Within r2SCAN+rVV10, La3Se2S (Immm, No. 71) is found to have an average volume per atom of 27.1 Å^3/atom.

Within r2SCAN with HSE06 band edges, N on O's site in ZrTiO4 (P2/c) (site 4g at 0.26 0.44 0.99) (remark: further charges may be stable) is found to have a (3+/1-) thermodynamic transition level above the valence band edge of 1.88 eV and a (3+/1-) thermodynamic transition level below the conduction band edge of 2.86 eV.